Calculated properties

Sr2PdPt [P21/m] was studied in r2SCAN, where its energy above the convex hull equals 7 meV/atom, its cohesive energy per atom equals 4.09 eV atom⁻¹, its D(EF) equals 0.18 per eV per atom, its γ_bare equals 1.68 mJ/(mol K²), its calculated density equals 7.42 g/cm3 and its ΔHf (incl. SOC) equals -0.714 eV atom⁻¹.
Y2Pt8Sb [Amm2] was studied in r2SCAN, where its energy above the convex hull equals 88 meV/atom, its cohesive energy per atom equals 5.90 eV atom⁻¹, its D(EF) equals 0.42 per eV per atom, its γ_bare equals 10.8 mJ/(mol K²), its calculated density equals 14.59 g/cm3 and its ΔHf (incl. SOC) equals -0.760 eV atom⁻¹.
Within r²SCAN+rVV10, Ag4Se4Sn [Cmcm] is found to have an energy above the convex hull of 57 meV/atom, a cohesive energy per atom of 3.17 eV atom⁻¹, a D(EF) of 0.01 per eV per atom, a γ_bare of 0.18 mJ/(mol K²), a calculated density of 6.35 g/cm3 and a ΔHf (incl. SOC) of -0.172 eV atom⁻¹.
Ge3InPd4Y2 [P-4m2] was studied in r2SCAN, where its energy above the convex hull equals 57 meV/atom, its cohesive energy per atom equals 4.66 eV atom⁻¹, its D(EF) equals 0.49 per eV per atom, its γ_bare equals 11.5 mJ/(mol K²) and its calculated density equals 8.19 g/cm3.